DFT results

r2SCAN0 run on CdHgZn2Te4 (I-4) finished: unit-cell volume = 501.8 Å³, number of formula units Z = 2